Computed values

AuIn₂ (space group Fm-3m, cubic)
functional: r2SCAN
volume of the unit cell: 282.5 Å³
number of atoms in the cell: 12

GaSb (space group P4/mmm, tetragonal)
functional: MACE-MPA-0 (machine-learned potential)
volume of the unit cell (4 atoms): 104.9 Å³

RbGa₂Br₈ (space group C2/m, monoclinic)
functional: r2SCAN+rVV10
volume of the unit cell (Z = 2): 746.5 Å³

Ir4Si3As (space group Pm)
functional: r2SCAN
volume of the unit cell: 117.5 Å³
number of formula units Z: 1

ordered Rb₀.₅Cs₂.₅P (space group P3m1, trigonal)
functional: r2SCAN
volume of the unit cell (8 atoms): 363.2 Å³
volume per atom: 45.41 Å³

NaGdNiWO₆ (space group P2₁, monoclinic)
functional: HSE06
volume of the unit cell: 229.6 Å³
number of formula units Z: 2
volume per atom: 11.48 Å³

HgPbZn3S3Te2 (space group Cm)
functional: r2SCAN+rVV10
volume of the unit cell: 518.1 Å³
number of atoms in the cell: 20

MgZrCo₂ (space group Fm-3m, cubic)
functional: r2SCAN
volume of the unit cell (16 atoms): 229.8 Å³

rhombohedral AlF₃
functional: PBEsol
volume of the unit cell (hexagonal axes, 24 atoms): 265.8 Å³

ThAsTe (space group I4/mmm, tetragonal)
functional: r2SCAN+rVV10
volume of the unit cell: 326.0 Å³
number of atoms in the cell: 12
volume per atom: 27.17 Å³

ordered Ge₀.₅Si₀.₅O₂ (space group C222₁, orthorhombic)
functional: r2SCAN
volume of the unit cell: 343.8 Å³
number of atoms in the cell: 24

BaTlO₆I (space group P312, trigonal)
functional: HSE06
volume of the unit cell (9 atoms): 149.5 Å³

La₂PtI₂ (space group P-3m1, trigonal)
functional: vdW-DF-cx
volume of the unit cell (Z = 1): 172.2 Å³

MnThI₆ (space group C2/m, monoclinic)
functional: r2SCAN+U
volume of the unit cell (Z = 4): 1588 Å³
volume per atom: 49.62 Å³

CdHg2Te3 (space group Cmc21)
functional: HSE06
volume of the unit cell: 849.7 Å³
number of formula units Z: 4
volume per atom: 35.41 Å³

MgZn2O3 (space group C2221)
functional: SevenNet-0 (machine-learned potential)
volume of the unit cell: 297.3 Å³
number of atoms in the cell: 24

HgAl₄As₄S (space group R3m, rhombohedral)
functional: MACE-MPA-0 (machine-learned potential)
volume of the unit cell (hexagonal axes): 720.4 Å³
number of atoms in the cell: 30
volume per atom: 24.01 Å³

Sr₁₆Co₇CrNb₈O₄₈ (space group C2/m, monoclinic)
functional: r2SCAN+U
volume of the unit cell: 1896 Å³
number of formula units Z: 2

BaNi₄Si₁₂ (space group Im-3, cubic)
functional: r2SCAN
volume of the unit cell: 540.3 Å³
number of atoms in the cell: 34

Ba₂InO₄ (space group I4/mmm, tetragonal)
functional: LDA
volume of the unit cell: 229.1 Å³
number of atoms in the cell: 14
volume per atom: 16.36 Å³

Mg2Ag9Zn (space group P4/mmm)
functional: r2SCAN
volume of the unit cell (Z = 1): 205.8 Å³

CdVO₃ (space group Cmmm, orthorhombic)
functional: MACE-MPA-0 (machine-learned potential)
volume of the unit cell (Z = 4): 340.1 Å³
volume per atom: 17.00 Å³

PdAu₅Cu₈ (space group Cmmm, orthorhombic)
functional: PBEsol
remark: doubtful: it relaxed to a cell whose proportions differ from the given one's by over 8%
volume of the unit cell (28 atoms): 381.6 Å³

Mg₇Ta (space group Fm-3m, cubic)
functional: MACE-MPA-0 (machine-learned potential)
volume of the unit cell (Z = 4): 673.4 Å³

In₂Ga₃As₃Sb₂ (space group Cm, monoclinic)
functional: MACE-MPA-0 (machine-learned potential)
volume of the unit cell: 570.5 Å³
number of formula units Z: 2

ordered Sc₂Mg₀.₅Zn₀.₅Ir (space group R-3m, rhombohedral)
functional: r2SCAN
volume of the unit cell (hexagonal axes, 24 atoms): 430.3 Å³

CsBiMnCl₆ (space group P312, trigonal)
functional: r2SCAN+U+rVV10
volume of the unit cell (9 atoms): 307.9 Å³

wurtzite GaP (space group P63mc)
functional: PBE
volume of the unit cell: 83.36 Å³
number of formula units Z: 2
volume per atom: 20.84 Å³

VRu₃ (space group Pm-3m, cubic)
functional: PBEsol
volume of the unit cell (Z = 1): 53.06 Å³
volume per atom: 13.27 Å³

Pb2CoReO6 (space group I4/m)
functional: SevenNet-0 (machine-learned potential)
volume of the unit cell (Z = 2): 259.8 Å³

Ti₆GaSbH₂ (space group P4/mmm, tetragonal)
functional: r2SCAN
volume of the unit cell (10 atoms): 137.4 Å³

Cd₃Zn₂SeSTe₃ (space group Cm, monoclinic)
functional: PBEsol
volume of the unit cell: 563.3 Å³
number of formula units Z: 2
volume per atom: 28.16 Å³